DFT results

- CsGdHgSe3 (Cmcm): AM05 (remark: in its own antiferromagnetic order) total spin moment per formula unit 0.00 μB
- NaNiSn3O8 (Cm): PBE+U (remark: another spin order may be lower) total spin moment per formula unit 1.00 μB
- Pb2HfRuO6 (P4mm): GGA-PBE (remark: another spin order may be lower) total spin moment per formula unit 1.79 μB
- Pt3GeO8 (P2/m): HSE total spin moment per formula unit 0.00 μB